First-principles data

YPt2InP (No. 129) by PBEsol → cell volume (10 atoms) 191.3 Å³
RbGdFeO3 (No. 11) by r²SCAN+U → unit-cell volume 213.7 Å³, number of atoms in the cell 12
BeCdZn2Te4 (No. 160) by r2SCAN → volume of the conventional unit cell (hexagonal axes, 24 atoms) 688.3 Å³
Ru2NiAl3 (No. 123) by optB88-vdW → unit cell volume 78.64 Å³, number of atoms in the cell 6
PbZn5Se4Te2 (No. 156) by SG4 → volume of the unit cell (12 atoms) 317.1 Å³
Y7Zr8N16 (No. 166) by r2SCAN → cell volume V (hexagonal axes, 93 atoms) 1229 Å³
TiMoS4 (No. 8) by GFN1-xTB (tight binding) (remark: doubtful: it relaxed to a cell whose proportions differ from the given one's by over 8%) → unit cell volume (Z = 2) 208.9 Å³
Li4MgWO6 (No. 5) by r²SCANh → volume of the conventional unit cell 214.6 Å³, number of atoms in the cell 24
InAl2Sb3 (No. 119) by PBE → unit cell volume (Z = 2) 387.6 Å³
HfZrSe4 (Cmmm) by PBEsol → cell volume V (12 atoms) 307.0 Å³
Ga3InAs4 (No. 156) by GFN1-xTB (tight binding) → unit cell volume 194.6 Å³, number of formula units Z 1
K2ClBr (No. 166) by LDA → unit cell volume (hexagonal axes) 362.9 Å³, number of atoms in the cell 12